DFT results

Ag4AlSnSb2 [P-4m2]
functional: rMS-RPBEl
unit cell volume (8 atoms): 165.9 Å³
volume per atom: 20.74 Å³

TiGeO4 [Cmmm]
functional: rigid-ion Morse (force field)
volume of the conventional unit cell (Z = 2): 119.1 Å³